Simulation summary

With r2SCAN meta-GGA, we obtain for Cd3SeSTe (space group C2221) a conduction-band effective mass of 0.10 m₀.

Calculations on Ba<sub>2</sub>Co(OH)<sub>6</sub> (space group No. 14) with r2SCAN+U yield a Ba RMS displacement per axis at 298 K of 0.106 Å, a Co RMS displacement per axis at 298 K of 0.101 Å, an O RMS displacement per axis at 298 K of 0.121 Å and a H RMS displacement per axis at 298 K of 0.176 Å.

With r2SCAN+rVV10, we obtain for K<sub>2</sub>CoS<sub>2</sub> (space group No. 72) a potassium phonon band centre of 118 cm-1, a cobalt phonon band centre of 169 cm-1 and a sulfur phonon band centre of 206 cm-1.

With HISS, we obtain for Heusler MnCo<sub>2</sub>Ge (+1% biaxial strain in the (111) plane) (remark: doubtful) an elastic strain energy of 1.655 meV per atom and an average in-plane stress (tensile positive) of 2.297 GPa.